Calculated properties

* MgTiMo₂O₆ (space group Imm2): r²SCAN+U total magnetic moment per formula unit 0.00 μB
* Cs₂MgGeS₄ (space group C2): PBE total magnetic moment per formula unit 0.00 μB
* NiSn(BO3)2 (space group R-3): r2SCAN (remark: the magnetic order is undecided) total magnetic moment per formula unit 0.00 μB
* HfNbTi2O8 (space group Cmmm): HSE06 (remark: another spin order may be lower) total magnetic moment per formula unit 1.00 μB